Calculated properties

| compound | space group | theory | remark | result |
|---|---|---|---|---|
| Ca4FeNi2C5 | C2/m | PET-OMat-S (machine-learned potential) | not the ground state | volume of the unit cell (Z = 2) 382.1 Å³ |
| SnO2 | C222_1 | DFT (PBEsol) | - | unit cell volume (24 atoms) 539.6 Å³; volume per atom 22.48 Å³ |
| CaSn2S5 | Pmmn | PET-OMat-S+D3(BJ) (machine-learned potential) | - | unit cell volume 415.8 Å³; number of atoms in the cell 16 |
| CuGaSeS | Cc | r²SCAN+D3(BJ)-ATM | - | volume of the conventional unit cell (Z = 4) 318.3 Å³ |